At the r²SCAN with spin–orbit coupling level, CrPSe (space group P213, #198) shows a spin-only magnetisation of 0.65 T.

At the r²SCAN with spin–orbit coupling level, PtFeMn2 (space group I-4m2, #119) shows a spin-only magnetisation of 0.59 T.

At the r²SCAN with spin–orbit coupling level, CrCoN2 (space group I-42d, #122) shows a spin-only magnetisation of 0.28 T.

At the r²SCAN with spin–orbit coupling level, Ni12CoCr3 (space group P4/mmm, #123) shows a spin-only magnetisation of 0.91 T.

At the r²SCAN with spin–orbit coupling level, Ga5Rh4Co (space group P4/mmm, #123) shows a spin-only magnetisation of 0.10 T.

At the r²SCAN with spin–orbit coupling level, Ir2MnTe6 (space group C2/m, #12) shows a spin-only magnetisation of 0.16 T.

At the r²SCAN with spin–orbit coupling level, Co2Pd5Pt5 (space group C2/m) shows a spin-only magnetisation of 0.51 T.

According to r²SCAN with spin–orbit coupling, Ni3CoSc2 (space group R-3m, #166) has a spin-only magnetisation of 0.18 T.

At the r²SCAN with spin–orbit coupling level, Cd(VO)2(PO4)2 (space group Fdd2) shows a spin-only magnetisation of 0.14 T.

At the r²SCAN with spin–orbit coupling level, Al2IrNiCo2Fe2 (space group P-4m2, #115) shows a spin-only magnetisation of 1.25 T.

At the r²SCAN with spin–orbit coupling level, Zn5Co3 (space group Cmmm, #65) shows a spin-only magnetisation of 0.54 T.

According to r²SCAN with spin–orbit coupling, AlCo2Y (space group Pmma, #51) has a spin-only magnetisation of 0.56 T.

At the r²SCAN with spin–orbit coupling level, Rh2MnTi (space group P4/mmm, #123) shows a spin-only magnetisation of 0.99 T.

At the r²SCAN with spin–orbit coupling level, ZnNi2CoN (space group P4/mmm, #123) shows a spin-only magnetisation of 0.40 T.